1. SnGe2SiO8 [Cmmm]: SG4 unit cell volume 231.5 Å³, number of formula units Z 2
2. rock salt FK: PET-MAD (a learned potential that was trained on r²SCAN), at its own relaxed structure and not DFT's cell volume V 150.4 Å³, number of atoms in the cell 8